r2SCAN, from the optical spectrum gives MgCdIn [P4mm, tetragonal] a free-carrier plasma energy of 7.92 eV.
r2SCAN, from the optical spectrum predicts that MgTi5N6 [C2/m] has a free-carrier plasma energy of 5.18 eV.
r2SCAN, from the optical spectrum predicts that PdPtAl4 [P4/mmm, tetragonal] has a free-carrier plasma energy of 8.04 eV.
r2SCAN, from the optical spectrum predicts that Ca2Mg3Ag [P63/mmc] has a free-carrier plasma energy of 4.51 eV.